Calculated properties

Within MACE-MPA-0 (machine-learned potential), tetragonal CaCo<sub>2</sub>SbSi (I4mm, #107) ((001) in-plane biaxial strain of +1.2%) is found to have a minimum optical phonon frequency ω<sub>min</sub> at the Γ point (imaginary modes negative) of 124.4 cm⁻¹.
orthorhombic F<sub>8</sub>Na<sub>3</sub>Zr (Cmcm, #63) was studied in DFT-r2SCAN, where its first-neighbor distance r(F–F) equals 1.99 Å, its nearest-neighbour bond length d(Zr–F) equals 2.00 Å and its nearest-neighbour bond length d(Na–F) equals 2.20 Å.
Within r2SCAN+rVV10, Ni<sub>3</sub>Sn<sub>4</sub>(100)/ZnSiN<sub>2</sub>(120) is found to have a closest atomic contact across the interface of 1.84 Å.
Within DFT-r2SCAN, the (10-10) surface of Lu3Pt5 (P-62m) is found to have a surface energy of 1.66 J/m².
tetragonal CaNbRu<sub>3</sub>Ta (I4/mmm, #139) was studied in DFT-HSE06, where its calculated bandgap equals 0.00 eV.
rhombohedral Sb<sub>3</sub>ScSe<sub>2</sub>Te<sub>4</sub> (R3m, #160) was studied in rVV10, where its enthalpy of formation equals -0.46 eV per atom.
InAlB2P4 (Pmm2) (at 10 GPa) was studied in DFT-HSE06, where its minimum optical phonon frequency ω<sub>min</sub> at the Γ point (imaginary modes negative) equals 83.97 cm⁻¹.
Within DFT (LDA), PSe2 (C2) is found to have a conduction-band effective mass of 1.19 m₀.
Within DFT-r2SCAN, Rb2Rh2US6 (C2/m) is found to have an average QTAIM atomic volume of Rb of 27.4 Å3, an average QTAIM atomic volume of Rh of 14.3 Å3, an average QTAIM atomic volume of U of 19.0 Å3 and an average QTAIM atomic volume of S of 26.1 Å3.
Within r2SCAN+rVV10, monoclinic Cl<sub>8</sub>Cs<sub>2</sub>Hg<sub>3</sub> (C2/m, #12) is found to have a m<sub>e</sub>* (DOS) of 0.71 m₀, a N<sub>c</sub> at 300 K of 1.5e+19 per cm³, a gap to the next-higher conduction band of 0.65 eV, an effective mass (holes) of 3.6 m₀, an effective hole mass for density of states calculations of 8.1 m₀ and an effective valence band density of states (300 K) of 5.7e+20 per cm³.
Within PET-OMAD-S (machine-learned potential), W2B (I4/mcm) (+5.4% shear strain between [001] and [100]) is found to have a strain energy per atom of 17.97 meV per atom and a τ<sub>shear</sub> of 8.801 GPa.
monoclinic AgB<sub>2</sub>O<sub>6</sub>Sr<sub>2</sub> (C2/m, #12) was studied in DFT-r2SCAN, where its calculated smallest direct band-gap energy E<sub>g</sub>,dir equals 0.69 eV.
Mobile electrons in rhombohedral AlInO<sub>6</sub>Zn<sub>3</sub> (R3m, #160) was studied in HSE06 with spin–orbit coupling, where its Seebeck coefficient α for a doping density of 1e+18/cm³ at 300 K equals -341 μV K⁻¹, its Seebeck coefficient α for a doping density of 1e+19/cm³ at 300 K equals -158 μV K⁻¹ and its Seebeck coefficient α for a doping density of 1e+20/cm³ at 300 K equals -44 μV K⁻¹.
tetragonal BrC<sub>2</sub>CsN<sub>2</sub>Ni (I4/mmm, #139) was studied in PBEsol+DMFT, where its maximum long-time d-shell magnetic moment in the paramagnetic phase equals 1.794 μ_B and its maximum instantaneous local moment of a d shell equals 1.866 μ_B.
tetragonal Cu<sub>8</sub>S<sub>8</sub>Sn (P-4m2, #115) was studied in DFT-r2SCAN, where its calculated E<sub>g</sub>^SOC equals 0.00 eV.
Within HSE06 with spin–orbit coupling, free holes in cubic CuF<sub>6</sub>Sb (Fm-3m, #225) is found to have a maximum PF/τ at 300 K of 36 ×10¹⁰ W/(m K² s), a maximum PF/τ at 600 K of 46 ×10¹⁰ W/(m K² s) and a maximum PF/τ at 900 K of 44 ×10¹⁰ W/(m K² s).
tetragonal Ba<sub>4</sub>BiOP (I4mm, #107) was studied in r2SCAN0, where its calculated bandgap equals 2.03 eV.
C8H8N2O2S4Zn (P-1) was studied in r2SCAN+rVV10, where its effective electron mass at 20° to the b* axis equals 3.7 m₀, its conduction-band effective mass at 25° from [101] equals 12 m₀ and its conduction-band effective mass at 11° from [1−1−1] equals 14 m₀.
orthorhombic Pt<sub>5</sub>Rh (Cmmm, #65) was studied in DFT-r2SCAN, where its net magnetization equals 0.55 μB/atom.
tetragonal MgN<sub>5</sub>Zr<sub>4</sub> (I4/m, #87) was studied in DFT-r2SCAN, where its phonon-limited resistivity at 300 K along the most conductive direction (r2SCAN, with any spin-orbit correction) equals 12.60 μΩ-cm.
Within DFT-r2SCAN, triclinic Ag<sub>5</sub>O<sub>10</sub>P<sub>2</sub> (P-1, #2) is found to have an enthalpy of formation of -1.09 eV per atom.
trigonal AgCdCl<sub>6</sub>Mn (P-31c, #163) was studied in r2SCAN+U, where its μ<sub>0M</sub> equals 0.22 T and its degree of spin polarisation at the Fermi energy equals 100 %.
Within DFT-r2SCAN, rhombohedral Bi<sub>4</sub>Mg<sub>4</sub>Pd<sub>5</sub> (R3m, #160) is found to have a ρλ along the worst axis of 28.6 ×10⁻¹⁶ Ω m².
Within r2SCAN+rVV10, Bi2Ge3Te6 (R-3m) is found to have a Pugh ratio (K/G) of 1.43, a longitudinal sound velocity v<sub>L</sub> of 3.20 km/s, a transverse sound velocity of 1.93 km/s, a mean sound velocity v<sub>m</sub> of 2.13 km/s, a Debye temperature (Θ<sub>D</sub>) of 204 K and a minimum lattice contribution to the thermal conductivity of 0.41 W/(m·K).